Calculated properties

| formula | symmetry | method | result |
|---|---|---|---|
| Sc2NbRu3 | Cmmm | r²SCAN | distance between the nearest niobium and ruthenium atoms 2.69 angstrom; distance between the nearest scandium and ruthenium atoms 2.73 angstrom |
| monoclinic MoFe₄Sr₅O₁₅ | C2/m | r²SCAN+U | distance between the nearest iron and oxygen atoms 1.90 angstrom; distance between the nearest molybdenum and oxygen atoms 1.90 angstrom; distance between the nearest strontium and oxygen atoms 2.69 angstrom |
| tetragonal Nb₂TaO₆ | P4₂/mnm | r²SCAN | distance between the nearest tantalum and oxygen atoms 1.95 angstrom; distance between the nearest niobium and oxygen atoms 2.03 angstrom |
| tetragonal Mg₇Y | I4/mmm | r²SCAN | smallest magnesium–magnesium separation d_min 3.10 angstrom; distance between the nearest yttrium and magnesium atoms 3.25 angstrom |
| orthorhombic Al₄IrRhLa₂ | Amm2 | r²SCAN | distance between the nearest iridium and aluminum atoms 2.55 angstrom; distance between the nearest rhodium and aluminum atoms 2.57 angstrom; distance between the nearest lanthanum and rhodium atoms 2.84 angstrom; distance between the nearest lanthanum and iridium atoms 2.89 angstrom |
| orthorhombic Ag₅CuLa₆ | Cmmm | r²SCAN | distance between the nearest lanthanum and copper atoms 3.20 angstrom; distance between the nearest lanthanum and silver atoms 3.23 angstrom |
| Rh2BiSb | P-6m2 | r²SCAN | distance between the nearest rhodium and antimony atoms 2.71 angstrom; distance between the nearest rhodium and bismuth atoms 2.76 angstrom |
| tetragonal Pt₂Pd₉Rh | P4/mmm | r²SCAN | smallest palladium–palladium separation d_min 2.74 angstrom; distance between the nearest rhodium and palladium atoms 2.74 angstrom; distance between the nearest palladium and platinum atoms 2.76 angstrom |
| monoclinic C₁₂H₈N₄NiO₂ | P2₁/c | r²SCAN+rVV10 | distance between the nearest carbon and hydrogen atoms 1.08 angstrom; distance between the nearest carbon and oxygen atoms 1.28 angstrom; distance between the nearest carbon and nitrogen atoms 1.31 angstrom; smallest carbon–carbon separation d_min 1.38 angstrom; distance between the nearest nickel and oxygen atoms 2.03 angstrom |
| KAgPuBr5 | C2/c | r²SCAN+U | distance between the nearest silver and bromine atoms 2.67 angstrom; distance between the nearest plutonium and bromine atoms 2.87 angstrom; distance between the nearest potassium and bromine atoms 3.27 angstrom |
| Sc5Mn2C7 | Cmmm | r²SCAN | smallest carbon–carbon separation d_min 1.34 angstrom; distance between the nearest manganese and carbon atoms 1.96 angstrom; distance between the nearest scandium and carbon atoms 2.17 angstrom |
| tetragonal IrRuSrP₂ | I-4m2 | r²SCAN | distance between the nearest iridium and phosphorus atoms 2.33 angstrom; distance between the nearest ruthenium and phosphorus atoms 2.33 angstrom; distance between the nearest strontium and phosphorus atoms 3.31 angstrom |
| triclinic Fe₃VSb₂P₆O₂₄ | P1 | r²SCAN+U | distance between the nearest phosphorus and oxygen atoms 1.50 angstrom; distance between the nearest iron and oxygen atoms 1.88 angstrom; distance between the nearest vanadium and oxygen atoms 1.98 angstrom; distance between the nearest antimony and oxygen atoms 2.06 angstrom |
| triclinic CrMn₂CuO₆ | P1 | r²SCAN+U | distance between the nearest manganese and oxygen atoms 1.88 angstrom; distance between the nearest copper and oxygen atoms 1.93 angstrom; distance between the nearest chromium and oxygen atoms 1.94 angstrom |
| KYCdTe3 | Cmcm | r²SCAN+rVV10 | distance between the nearest cadmium and tellurium atoms 2.78 angstrom; distance between the nearest yttrium and tellurium atoms 3.11 angstrom; distance between the nearest potassium and tellurium atoms 3.54 angstrom |
| hexagonal Ag₃Sc₃Ge₂Si | P-62m | r²SCAN | distance between the nearest silver and silicon atoms 2.62 angstrom; distance between the nearest silver and germanium atoms 2.63 angstrom; distance between the nearest scandium and silicon atoms 2.85 angstrom |
| orthorhombic AlLa₃S₆ | Cmc2₁ | r²SCAN+rVV10 | distance between the nearest aluminum and sulfur atoms 2.25 angstrom; distance between the nearest lanthanum and sulfur atoms 2.79 angstrom |
| monoclinic InNi₂Mg₂ | C2/c | r²SCAN | smallest nickel–nickel separation d_min 2.29 angstrom; distance between the nearest nickel and indium atoms 2.53 angstrom; distance between the nearest magnesium and nickel atoms 2.71 angstrom |
| Mn2AsTe2 | R-3m | r²SCAN+rVV10 | distance between the nearest manganese and arsenic atoms 2.63 angstrom; distance between the nearest manganese and tellurium atoms 2.70 angstrom |
| tetragonal CoCuYBaO₅ | P4/nmm | r²SCAN+U | distance between the nearest cobalt and oxygen atoms 1.79 angstrom; distance between the nearest copper and oxygen atoms 1.97 angstrom; distance between the nearest yttrium and oxygen atoms 2.40 angstrom; distance between the nearest barium and oxygen atoms 2.75 angstrom |
| monoclinic K₂CeN₆O₁₈ | P2₁/c | r²SCAN | distance between the nearest nitrogen and oxygen atoms 1.21 angstrom; distance between the nearest cerium and oxygen atoms 2.51 angstrom; distance between the nearest potassium and oxygen atoms 2.80 angstrom |
| YSc2MgIn4 | R-3m | r²SCAN | distance between the nearest scandium and indium atoms 3.05 angstrom; distance between the nearest magnesium and indium atoms 3.10 angstrom; distance between the nearest yttrium and indium atoms 3.14 angstrom |
| orthorhombic CrPbCsF₆ | Imma | r²SCAN+U | distance between the nearest chromium and fluorine atoms 1.90 angstrom; distance between the nearest lead and fluorine atoms 2.39 angstrom; distance between the nearest cesium and fluorine atoms 2.98 angstrom |
| triclinic Mo₂ZnO₄ | P1 | r²SCAN+U | distance between the nearest zinc and oxygen atoms 1.86 angstrom; distance between the nearest molybdenum and oxygen atoms 2.10 angstrom |